1. B₂CS (I4̄2d), B-site vacancy (V_B): r²SCAN with HSE06 band edges zero-phonon energy for electron capture at a centre of charge 0 1.56 eV, reorganisation energy λ for electron capture by a centre of charge 0 0.12 eV, emission maximum assuming radiative electron capture by a center of charge 0 1.44 eV, PL FWHM (300 K, electron capture, initial charge 0) 0.19 eV
2. Ag2BeGeS4 (I-4), Fe on Ge's site: r²SCAN with HSE06 band edges (remark: further charges may be stable) zero-phonon energy for electron capture at a centre of charge 0 1.78 eV, reorganisation energy λ for electron capture by a centre of charge 0 0.13 eV, emission maximum assuming radiative electron capture by a center of charge 0 1.65 eV, PL FWHM (300 K, electron capture, initial charge 0) 0.19 eV
3. CaFNSr (R3m), N-site vacancy (V_N): r²SCAN with HSE06 band edges (remark: further charges may be stable) E_ZPL (hole capture, initial charge +1) 1.53 eV, relaxation energy for hole capture in charge state +1 0.58 eV, mean phonon energy ħω for hole capture at q = +1 40 meV, lower bound to the Huang-Rhys S factor for hole capture at a centre in charge state +1 14.5, classical barrier for nonradiative hole capture in charge state +1 0.40 eV, Eem (radiative h⁺ capture, initial charge +1) 0.96 eV
4. ordered Sn₀.₅Ge₀.₅O₂ (Cmmm), Sn-site vacancy (V_Sn): r²SCAN with HSE06 band edges zero-phonon energy for electron capture at a centre of charge +1 1.74 eV, reorganisation energy λ for electron capture by a centre of charge +1 0.66 eV, average phonon energy ⟨ħω⟩ for electron trapping at a defect of charge +1 68 meV, lower-bound Huang-Rhys factor for capture of an electron by the defect with charge +1 9.6, classical NMP barrier (e⁻ capture, initial charge state +1) 0.45 eV, emission maximum assuming radiative electron capture by a center of charge +1 1.08 eV
5. AlNO₂Zn₂ (Cmc2₁), Al-site vacancy (V_Al): r²SCAN with HSE06 band edges (remark: further charges may be stable) E_ZPL (hole capture, initial charge -1) 1.72 eV, relaxation energy for hole capture in charge state -1 0.49 eV, mean phonon energy ħω for hole capture at q = -1 52 meV, lower bound to the Huang-Rhys S factor for hole capture at a centre in charge state -1 9.4, Eem (radiative h⁺ capture, initial charge -1) 1.23 eV
6. F₆PtZn (R3̄), substitutional O on the F site (O_F): r²SCAN with HSE06 band edges E_ZPL (hole capture, initial charge -1) 3.17 eV, relaxation energy for hole capture in charge state -1 0.67 eV, mean phonon energy ħω for hole capture at q = -1 53 meV, lower bound to the Huang-Rhys S factor for hole capture at a centre in charge state -1 12.7, classical barrier for nonradiative hole capture in charge state -1 2.33 eV, Eem (radiative h⁺ capture, initial charge -1) 2.50 eV
7. ordered Hg₀.₅Cd₀.₅O (C2/m), substitutional N on the O site (N_O): r²SCAN with HSE06 band edges (remark: The perfect crystal gains by a distortion that a defect or a carrier set off in another calculation, so it is probably unstable at 0 K, and these numbers are for the undistorted form) E_ZPL (hole capture, initial charge -1) 1.62 eV, relaxation energy for hole capture in charge state -1 0.32 eV, mean phonon energy ħω for hole capture at q = -1 37 meV, Eem (radiative h⁺ capture, initial charge -1) 1.30 eV
8. Mg₂Se₄Si (Pnma), Si antisite on the Se site (Si_Se), Wyckoff position 8d at (0.17, 0.52, 0.25): r²SCAN with HSE06 band edges (remark: further charges may be stable) zero-phonon energy for electron capture at a centre of charge +1 1.64 eV, reorganisation energy λ for electron capture by a centre of charge +1 0.57 eV, average phonon energy ⟨ħω⟩ for electron trapping at a defect of charge +1 32 meV, lower-bound Huang-Rhys factor for capture of an electron by the defect with charge +1 18.0, classical NMP barrier (e⁻ capture, initial charge state +1) 0.50 eV, emission maximum assuming radiative electron capture by a center of charge +1 1.07 eV
9. SrNb2O6 (P21/c), Mn on Nb's site, site 4e at 0.01 0.53 0.14: r²SCAN with HSE06 band edges zero-phonon energy for electron capture at a centre of charge 0 3.16 eV, reorganisation energy λ for electron capture by a centre of charge 0 0.99 eV, average phonon energy ⟨ħω⟩ for electron trapping at a defect of charge 0 68 meV, lower-bound Huang-Rhys factor for capture of an electron by the defect with charge 0 14.6, classical NMP barrier (e⁻ capture, initial charge state 0) 1.19 eV, emission maximum assuming radiative electron capture by a center of charge 0 2.17 eV
10. clinopyroxene CaGe₂O₆Zn (C2/c), substitutional Li on the Ca site (Li_Ca): r²SCAN with HSE06 band edges (remark: further charges may be stable) zero-phonon energy for electron capture at a centre of charge 0 3.51 eV, reorganisation energy λ for electron capture by a centre of charge 0 1.08 eV, average phonon energy ⟨ħω⟩ for electron trapping at a defect of charge 0 58 meV, lower-bound Huang-Rhys factor for capture of an electron by the defect with charge 0 18.4, classical NMP barrier (e⁻ capture, initial charge state 0) 1.38 eV, emission maximum assuming radiative electron capture by a center of charge 0 2.44 eV
11. BF₂KO (P2₁/c), substitutional Si on the B site (Si_B), reduced coordinates (0.35, 0.23, 0.87), position 4e: r²SCAN with HSE06 band edges E_ZPL (hole capture, initial charge -1) 5.56 eV, relaxation energy for hole capture in charge state -1 3.02 eV, Eem (radiative h⁺ capture, initial charge -1) 2.54 eV, emission linewidth at 300 K for hole capture by the -1 charge state 1.08 eV
12. B₆O₁₈Sr₇Zr (R3̄), substitutional Dy on the Sr site (Dy_Sr), 3a site at (0, 0, 0): r²SCAN with HSE06 band edges (remark: further charges may be stable) E_ZPL (hole capture, initial charge 0) 4.43 eV, relaxation energy for hole capture in charge state 0 1.24 eV, mean phonon energy ħω for hole capture at q = 0 78 meV, lower bound to the Huang-Rhys S factor for hole capture at a centre in charge state 0 16.0, classical barrier for nonradiative hole capture in charge state 0 2.05 eV, Eem (radiative h⁺ capture, initial charge 0) 3.19 eV